In4AlP3As2 in R3m by PBE → volume of the conventional unit cell (hexagonal axes) 793.2 Å³, number of formula units Z 3, volume per atom 26.44 Å³
VFe2Sn in Fm-3m by r2SCAN (remark: not the ground state; doubtful) → volume of the conventional unit cell 226.0 Å³, number of formula units Z 4
Y3ZnCu2 in P4/mmm by optB88-vdW → volume of the conventional unit cell 127.8 Å³, number of formula units Z 1, volume per atom 21.31 Å³
potassium hexaboride in Pm-3m by MS2 → volume of the conventional unit cell 73.99 Å³, number of formula units Z 1
Ta2CrMn2Co in C2/m by r2SCAN (remark: doubtful: the cells may be in different spin or electronic states, so their differences needn't come from the stated change) → volume of the conventional unit cell 154.8 Å³, number of atoms in the cell 12
RbClF in I4/mmm by r2SCAN → volume of the conventional unit cell 296.6 Å³, number of formula units Z 4
La3Nb8O24 in C2/m by r²SCAN+rVV10 → volume of the conventional unit cell (Z = 2) 975.8 Å³
Y3Pd2Sn7 in R-3m by r2SCAN → volume of the conventional unit cell (hexagonal axes, 36 atoms) 890.9 Å³, volume per atom 24.75 Å³
AlLuO3 in P3m1 by PBEsol → volume of the conventional unit cell (5 atoms) 57.04 Å³
VNbO4 in I4_1md by PBEsol → volume of the conventional unit cell (Z = 4) 258.4 Å³
YGaO3 in R3c by PBEsol → volume of the conventional unit cell (hexagonal axes, Z = 6) 337.0 Å³
manganese(III) fluoride in C2/m by HSE06 → volume of the conventional unit cell (8 atoms) 111.1 Å³